Simulation summary

MoCu2Se4 in I-42m, no. 121, neutral Mo-site vacancy (VMo), relative to the pure elements, supercell of 35 atoms by rVV10 -> formation energy 3.2 eV
Al6PAs3Sb2 in Pm, no. 6, neutral P antisite on the As site (PAs) (site 1 of 3), relative to the pure elements, supercell of 24 atoms by LAK (remark: doubtful: it includes the strain energy of another functional's geometry) -> formation energy -0.3 eV
Mn2Cr3V3 in Pmmm, no. 47, neutral vanadium-site vacancy (v_{V}) (site 3 of 3), relative to the pure elements, supercell of 32 atoms by GGA-PBEsol -> formation energy 3.9 eV
NdLiS2 in P2_1/c, no. 14, neutral S-site vacancy (VS), S-rich by r2SCAN+rVV10 -> formation energy 4.6 eV
Fe3Pd5 in Cmmm, neutral Fe vacancy (next to 4 Fe and 8 Pd), 32-atom cell, Pd-rich by SOGGA (remark: doubtful: it includes the strain energy of another functional's geometry) -> formation energy 1.6 eV
stishovite (SiO2), neutral Si-site vacancy (VSi), in the oxygen-rich limit, using a cell of 24 atoms by MACE-MPA-0 (machine-learned potential) -> formation energy 5.1 eV
Sn2Ge6Se7Te in Pm, no. 6, neutral Ge antisite on the Sn site (GeSn) (site 1 of 2), relative to the pure elements, supercell of 32 atoms by PET-OMat-S (machine-learned potential) (remark: doubtful: it includes the strain energy of another functional's geometry) -> formation energy 0.3 eV
Ga3InZn4La2 in P-4m2, no. 115, neutral native Zn interstitial (Zn_{i}), relative to the pure elements, supercell of 30 atoms by GGA-PBEsol (remark: doubtful) -> formation energy 2.0 eV